Computed values

We ran r2SCAN meta-GGA on Cs1 Mg1 Na1 Pb1 (space group Ama2) (+1.5% uniaxial strain along [001]) and found that its longest Pb bond length in the first coordination shell is 2.832 angstrom.